First-principles data

r2SCAN gives Zr$_2$MoZn (space group P4/mmm, no. 123) a density of electronic states at ε$_F$ of 0.91 per eV per atom.
r2SCAN predicts that Sc$_6$Rh$_5$Cu (space group Immm, no. 71) has a reflectance trough wavelength of 420 nm and a R$_{min}$ at the reflectivity dip of 29 %.